r²SCAN+rVV10 with HSE06 band edges gives a TaSe3(001) (P2_1/m) contact to MoS2(0001) (R3m) (remark: this method failed a lab check: a barrier's change between two metals on one substrate) an Ec − EF at the interface of 1.16 eV and an EF − Ev at the interface of 0.25 eV.
r²SCAN with HSE06 band edges gives a Pt contact on BP(001) (remark: this method failed a lab check: a barrier's change between two contacts on one III–V crystal; this method failed a lab check: a barrier's change between two nitrides or other such compounds on Si or Ge) an Ec − EF at the interface of 1.37 eV and an EF − Ev at the interface of 0.58 eV.
r²SCAN+rVV10 with HSE06 band edges predicts that a Zr(0001) (P6_3/mmc) contact to GaPO4(0001) (P3_121) (remark: this method failed a lab check: a barrier's change between two metals on one substrate) has an Ec − EF at the interface of 1.16 eV and an EF − Ev at the interface of 5.55 eV.
r²SCAN with HSE06 band edges gives a Pd5B2 contact on Ge(110) (remark: this method failed its lab check) an Ec − EF at the interface of 0.63 eV and an EF − Ev at the interface of 0.03 eV.
r²SCAN with HSE06 band edges gives an YSb contact on InAlAs2(001) (remark: this method failed a lab check: a barrier's change between two contacts on one III–V crystal; this method failed a lab check: a barrier's change between two nitrides or other such compounds on Si or Ge) an Ec − EF at the interface of 0.18 eV and an EF − Ev at the interface of 1.18 eV.
r2SCAN gives substitutional Bi on the Si site at the NiSi(101)/Si(111) interface (1.95×10¹⁴ atoms/cm²) (remark: an idealized interface; this method failed its lab check) an electron injection barrier at the contact of 0.38 eV and a ΦBp of 0.40 eV.
r²SCAN+rVV10 with HSE06 band edges predicts that an In(001) (I4/mmm) contact to ZnGa2S4(100) (I-4) (remark: this method failed a lab check: a barrier's change between two metals on one substrate) has an Ec − EF at the interface of 1.37 eV and an EF − Ev at the interface of 2.20 eV.
r²SCAN with HSE06 band edges gives a HfRu contact on c-BN(001) (remark: this method failed its lab check) an Ec − EF at the interface of 3.37 eV and an EF − Ev at the interface of 2.42 eV.
r²SCAN+rVV10 with HSE06 band edges gives a Hf2Si(211) (I4/mcm) contact to BeS(110) (F-43m) (remark: this method failed a lab check: a barrier's change between two metals on one substrate) an Ec − EF at the interface of 1.31 eV and an EF − Ev at the interface of 2.77 eV.
r²SCAN+rVV10 with HSE06 band edges predicts that Bi(0001) on WO3(−101) (monoclinic tungsten trioxide structure) has an Ec − EF at the interface of 0.12 eV.
r²SCAN with hybrid band edges gives amorphous Mg0.9Ba0.1O1 on monolayer MoS2 (remark: a learned potential made the glass; this method failed its lab check) a ΔEc (barrier for electrons) of 3.234 eV and a ΔEv (barrier for holes) of 0.196 eV.
r²SCAN+rVV10 with HSE06 band edges predicts that Fm-3m Ag(110) on Immm Sr2PdO3(001) (remark: this method failed a lab check: a barrier's change between two metals on one substrate) has an Ec − EF at the interface of 0.497 eV and an EF − Ev at the interface of 1.53 eV.
r²SCAN+rVV10 with HSE06 band edges gives a NbGa3(101) (I4/mmm) contact to B(11-20) (R-3m) (remark: this method failed a lab check: a barrier's change between two metals on one substrate) an Ec − EF at the interface of 1.81 eV and an EF − Ev at the interface of 0.248 eV.
r²SCAN with hybrid band edges gives the a-Hf0.7Sc0.3O1.85–4H-SiC interface (remark: a learned potential made the glass; this method failed a lab check: barrier for electrons) a ΔEc (barrier for electrons) of 0.863 eV.
r²SCAN+rVV10 with HSE06 band edges predicts that a Zn(0001) (P6_3/mmc) contact to La2GeI2(0001) (R-3m) (remark: this method failed a lab check: a barrier's change between two metals on one substrate) has an Ec − EF at the interface of -0.00713 eV and an EF − Ev at the interface of 0.643 eV.
r²SCAN with HSE06 band edges predicts that a PtSi contact on Si(100), with segregated Ca (remark: this method failed its lab check) has an Ec − EF at the interface of 0.45 eV and an EF − Ev at the interface of 0.67 eV.
r²SCAN+rVV10 with HSE06 band edges predicts that CoAl(110)/LiCl(001) has an Ec − EF at the interface of 4.18 eV.
r²SCAN+rVV10 with HSE06 band edges gives an Ag(100) (Fm-3m) contact to K3OI(100) (Pm-3m) (remark: this method failed a lab check: a barrier's change between two metals on one substrate) an Ec − EF at the interface of 0.773 eV and an EF − Ev at the interface of 1.58 eV.
r²SCAN+rVV10 with HSE06 band edges gives an Ag(110) (Fm-3m) contact to Ba3As14(010) (P2_1/c) (remark: this method failed a lab check: a barrier's change between two metals on one substrate) an Ec − EF at the interface of 0.723 eV and an EF − Ev at the interface of 1.03 eV.
r²SCAN+rVV10 with HSE06 band edges predicts that an Al(110) (Fm-3m) contact to ZnF2(100) (P4_2/mnm), lattice match 3 (remark: this method failed a lab check: a barrier's change between two metals on one substrate) has an Ec − EF at the interface of 0.760 eV and an EF − Ev at the interface of 5.39 eV.
r²SCAN with HSE06 band edges predicts that a Ru contact on CdSe(0001) (remark: this method failed a lab check: a barrier's change between two contacts on one III–V crystal; this method failed a lab check: a barrier's change between two nitrides or other such compounds on Si or Ge) has an Ec − EF at the interface of -0.439 eV and an EF − Ev at the interface of 1.85 eV.
r²SCAN with HSE06 band edges gives a Pt3Zn contact on 6H-SiC(0001) (remark: this method failed its lab check) an Ec − EF at the interface of 1.52 eV and an EF − Ev at the interface of 1.39 eV.
r²SCAN with hybrid band edges predicts that the a-Sc0.7Mg0.3O0.82N0.35–1L-WS2 interface (remark: a learned potential made the glass; this method failed its lab check) has a ΔEc (barrier for electrons) of 2.375 eV and a ΔEv (barrier for holes) of -0.275 eV.
r²SCAN with HSE06 band edges gives an YGe contact on InAs(100) (remark: this method failed its lab check) an Ec − EF at the interface of -0.62 eV and an EF − Ev at the interface of 0.87 eV.